Simulation summary

Within r2SCAN+U, CuFe(PO₄)₂ (R3) is found to have an energy above hull of 89 meV/atom and a density of 3.64 g/cm³.
Within r2SCAN+rVV10, KPbBiBr₆ (P3̄1c) is found to have an energy above hull of 33 meV/atom, a cohesive energy of 2.86 eV/atom, a density of 4.61 g/cm³ and a formation energy with spin-orbit coupling of -1.068 eV/atom.
AgVAsO₆ (C2/c) was studied in r2SCAN, where its energy above hull equals 73 meV/atom, its cohesive energy equals 4.50 eV/atom and its density equals 5.44 g/cm³.
Within r2SCAN+U, MgCd₂NpO₆ (P2₁/c) is found to have an energy above hull of 0.0 meV/atom and a density of 7.85 g/cm³.
SrCoF₆ (R3̄) was studied in r2SCAN+U, where its energy above hull equals 38 meV/atom and its density equals 3.95 g/cm³.
Within r2SCAN+rVV10, LiAuIn₂Te₄ (I4̄2m) is found to have an energy above hull of 33 meV/atom, a cohesive energy of 3.08 eV/atom, a density of 6.04 g/cm³ and a formation energy with spin-orbit coupling of -0.475 eV/atom.
Within r2SCAN+rVV10, C₁₃H₁₃BrO₃ (Cc) is found to have an energy above hull of 243 meV/atom, a cohesive energy of 4.87 eV/atom and a density of 1.77 g/cm³.
Within r2SCAN+U+rVV10, C10H28Co2N2O18 (P-1) is found to have an energy above hull of 164 meV/atom and a density of 2.04 g/cm³.